Calculated properties

monoclinic AgCr₃O₈ in C2/m by r²SCAN => cell volume 319.0 Å³, number of atoms in the cell 24
hexagonal MoNi₇ in P-6m2 by EAM (force field) => conventional cell volume (Z = 1) 92.06 Å³
tetragonal SiGe₃ in P-4m2 by PET-OMat-S (machine-learned potential) => unit cell volume 91.49 Å³, number of formula units Z 1
orthorhombic NbCoPtAl in F222 by r²SCAN => unit cell volume 234.0 Å³, number of formula units Z 4
AlB7P8 in P-6m2 by GFN1-xTB (tight binding) => conventional cell volume (16 atoms) 274.5 Å³, volume per atom 17.15 Å³
triclinic C₁₄H₁₂Cl₆Si₂ in P-1 by HSE06+D3 => volume of the conventional unit cell (34 atoms) 464.1 Å³
NaCl-type ScS by LAK => cell volume (8 atoms) 146.2 Å³
tetragonal Sc₂Ag₃ in I4/mmm by r²SCAN => volume of the unit cell 191.5 Å³, number of atoms in the cell 10